In the lab, BeSe (F-43m) shows a = 5.139 Å (sphalerite, 298 K) and a density of 4.315 g/cm³ (sphalerite). With PBEsol, we obtain for zinc-blende BeSe (space group F-43m) a lattice parameter a of 5.141 Å, a calculated density of 4.302 g/cc, a mean NN distance of 2.226 Å and an avg. distance from Se to its 4 NNs of 2.226 Å.
Calculations on N on the O site (site 1 of 6) in HfZr3O8 (space group Amm2) (12.5% N doping) with PBE yield a lattice parameter a of 3.614 Å, a lattice parameter b of 7.412 Å, a unit cell dimension c of 10.37 Å, a mean distance between the dopant and its 2 nearest neighbours of 2.110 Å and a relative change in volume per atom of 1.096 %.